| crystal | space group | functional | remark | result |
|---|---|---|---|---|
| HgPb2Te3 | P-3m1 | r²SCAN | - | conventional cell volume 196.1 Å³; number of atoms in the cell 6 |
| BiNi2Y5 | I4/mcm | GGA-PBEsol | - | volume of the conventional unit cell 770.3 Å³; number of formula units Z 4 |
| ordered SnS0.25Se0.375Te0.375 | Pmm2 | GGA-PBE | - | volume of the unit cell (16 atoms) 476.6 Å³ |
| K2InSb | Pbcm | r²SCAN | - | unit cell volume 572.0 Å³; number of formula units Z 4 |
| AlInS3 | Cc | GGA-PBEsol | - | volume of the conventional unit cell (20 atoms) 474.8 Å³; volume per atom 23.74 Å³ |
| AuPdCuZr | Pmmm | r²SCAN | - | unit cell volume 66.28 Å³; number of formula units Z 1 |
| BiFePb2O6 | C2/m | GGA-PBEsol | not the ground state | unit cell volume 268.8 Å³; number of formula units Z 2 |
| K2Sn2S5 | C2/c | PBE0 | - | unit cell volume (36 atoms) 977.4 Å³; volume per atom 27.15 Å³ |
| Al3Ga2InAs4Sb2 | Cm | r²SCAN | - | unit cell volume 618.5 Å³; number of atoms in the cell 24; volume per atom 25.77 Å³ |
| Hg3AgPd4 | P4/mmm | r²SCAN | - | cell volume (8 atoms) 136.9 Å³ |
| Ni5TiSb | P4/mmm | LAK | - | unit cell volume (7 atoms) 97.90 Å³ |
| CsBa3Si4 | Pmmn | r2SCAN+rVV10 | - | cell volume V (16 atoms) 519.5 Å³ |
| W2Ta2C3N | Fmm2 | GGA-PBE | - | unit cell volume (Z = 4) 349.0 Å³; volume per atom 10.91 Å³ |
| half-Heusler SnAuSc | - | GGA-PBEsol | - | unit cell volume (Z = 4) 265.9 Å³; volume per atom 22.16 Å³ |
| Na (sodium) | Im-3m | revTPSS | - | unit-cell volume 71.91 Å³; number of atoms in the cell 2; volume per atom 35.96 Å³ |
| rock-salt strontium sulfide | Fm-3m | r²SCAN | - | cell volume (8 atoms) 220.7 Å³ |
| V2NbTa3C6 | P3m1 | HSE | - | volume of the unit cell 123.3 Å³; number of formula units Z 1 |
| Fe2LaGe2 | I4/mmm | GGA-PBEsol | - | unit cell volume (Z = 2) 166.3 Å³ |
| MnCd2SiO6 | Fm-3m | GGA-PBEsol | not the ground state | volume of the unit cell (40 atoms) 387.9 Å³ |
| Pt63Ba | Fm-3m | r²SCAN | - | volume of the conventional unit cell 3976 Å³; number of formula units Z 4 |
| RuMoNb2Ta2N6 | P-6 | LDA | - | unit-cell volume (12 atoms) 131.4 Å³ |
| CdSe (cadmium selenide) | P63/mmc | r2SCAN+D4 | - | volume of the conventional unit cell 92.22 Å³; number of formula units Z 2 |
| BaLa2Mn4Si4 | I4/mmm | r²SCAN | - | unit cell volume (22 atoms) 483.8 Å³; volume per atom 21.99 Å³ |
| Pu2ScRb3S6 | C2/m | r2SCAN+rVV10 | - | volume of the conventional unit cell 646.3 Å³; number of formula units Z 2 |
| NiRhS4 | P21/c | r²SCAN | - | conventional cell volume 185.4 Å³; number of formula units Z 2 |
| vacancy-ordered double perovskite cesium hafnium iodide | - | r2SCAN+rVV10 | - | volume of the unit cell (36 atoms) 1553 Å³ |
| 2H-tungsten diselenide | - | rVV10 | - | volume of the conventional unit cell 129.1 Å³; number of formula units Z 2; volume per atom 21.52 Å³ |
| MoPtS4 | P63/mmc | r2SCAN+rVV10 | - | unit cell volume (Z = 2) 227.4 Å³; volume per atom 18.95 Å³ |
| Cu4B9Se9 | P-1 | r²SCAN | - | unit cell volume 861.1 Å³; number of formula units Z 2 |
| NiCo5Ti4 | P4/mmm | GGA-PBEsol | - | unit cell volume (10 atoms) 121.2 Å³ |
| W4TaHf | Cmmm | r²SCAN | - | unit cell volume 203.2 Å³; number of formula units Z 2 |
| Cu2PdNiLi4H12 | R-3m | r²SCAN | - | conventional cell volume (hexagonal axes) 451.2 Å³; number of formula units Z 3 |